Boltzmann equation in the hybrid HSE06 predicts that Ca2Pt3O8 in R-3m (temperature: 300) has a HSE06-BTE ⟨κ$_{l}$⟩ at 300 K of 29.76 W/(m K), a smallest eigenvalue of κ$_{lat}$ (HSE06, phonon BTE, T = 300 K) of 16.27 W/(m K), a max-to-min anisotropy ratio of the phonon thermal conductivity at 300 K from HSE06 BTE calculations of 2.24, a HSE06-BTE average phonon linewidth normalized by frequency at 300 K of 0.61 % and an off-diagonal share of the lattice thermal conductivity at 300 K in an HSE06 BTE calculation of 0.72 %. Boltzmann equation in the hybrid HSE06 gives MgNiO2 in P4/mmm (temperature: 300) (remark: without scattering by spins) a HSE06-BTE ⟨κ$_{l}$⟩ at 300 K of 42.81 W/(m K), a lowest principal lattice thermal conductivity κ$_{lat}$ at T = 300 K with the HSE06 hybrid functional of 40.0 W/(m K) and a max-to-min anisotropy ratio of the phonon thermal conductivity at 300 K from HSE06 BTE calculations of 1.11.